First-principles data

NaHf₂NS₂ (space group P3̄m1, #164) by r²SCAN → total spin moment 0.00 μB/formula unit